With r2SCAN, we obtain for W$_{4}$Cu (I4/m, tetragonal) a basal-plane resistivity due to electron-phonon scattering at 300 K of 40.33 μΩ-cm, a c-axis electron-phonon resistivity at 300 K of 24.68 μΩ-cm, an electron-phonon coupling strength λ of 0.773 and an electron MFP at 300 K of 3.389 nm.